Calculated properties

With r²SCAN, we obtain for Fe2CoAl (Immm) a DOS at EF of 0.57 per eV per atom.